Task: estimate the phonons alone in r2SCAN, at 300 K result for orthorhombic HoIn2 (Cmmm, No. 65).
Answer: r2SCAN electron mean free path at 300 K 8.6 nm

Task: estimate the phonons alone in r2SCAN, at 300 K result for Mg2TiN2 (P-3m1).
Answer: r2SCAN electron mean free path at 300 K 13.1 nm

Task: estimate the phonons alone in r2SCAN, at 300 K result for cubic Mg3Nd (Fm-3m, No. 225).
Answer: r2SCAN electron mean free path at 300 K 8.9 nm

Q: What does phonons alone in r2SCAN, at 300 K give for hexagonal Cd2Tm (P6/mmm, No. 191)?
A: The r2SCAN electron mean free path at 300 K is 5.5 nm.

Task: estimate the phonons alone in r2SCAN, at 300 K result for orthorhombic Ge3NiSm (Cmmm, No. 65).
Answer: r2SCAN electron mean free path at 300 K 8.0 nm

Q: What does phonons alone in r2SCAN, at 300 K give for Er2Mo2Si2C (C2/m)?
A: The r2SCAN electron mean free path at 300 K is 11.2 nm.